DFT results

Calculations on NbTcB2 in Amm2 with r2SCAN yield a crystallographic density Dx of 8.36 g/cm³, a signed distance to the hull of all other phases (positive above) of 51 meV/atom, an E_coh per atom of 6.86 eV/atom and a DOS at the Fermi level of 0.45 per eV per atom.
Calculations on BaMnAs2 in Amm2 with r2SCAN yield a crystallographic density Dx of 5.43 g/cm³, a signed distance to the hull of all other phases (positive above) of 2 meV/atom and an E_coh per atom of 3.74 eV/atom.
With r2SCAN+rVV10, we obtain for PbGaTaO6 in P312 a crystallographic density Dx of 8.75 g/cm³, a signed distance to the hull of all other phases (positive above) of 64 meV/atom and an E_coh per atom of 5.62 eV/atom.
Calculations on HgMn2O4 in I41/amd with r2SCAN+U yield a crystallographic density Dx of 7.23 g/cm³ and a signed distance to the hull of all other phases (positive above) of 17 meV/atom.
With r2SCAN, we obtain for sodamide in I-4 a crystallographic density Dx of 1.33 g/cm³, a signed distance to the hull of all other phases (positive above) of -81 meV/atom and an E_coh per atom of 3.05 eV/atom. In experiments on NaNH2 (orthorhombic, Fddd), the density is 1.39 g/cm³.
With r2SCAN, we obtain for Rb2PH2 in Imm2 a crystallographic density Dx of 2.44 g/cm³ and an E_coh per atom of 2.24 eV/atom.
With LDA, we obtain for Os4Be2Si3 in Cmmm a crystallographic density Dx of 13.77 g/cm³ and a DOS at the Fermi level of 0.36 per eV per atom.
With PBE, we obtain for ytterbium(II) oxide in Fm-3m a crystallographic density Dx of 11.23 g/cm³, an E_coh per atom of 5.24 eV/atom and a DOS at the Fermi level of 0.59 per eV per atom.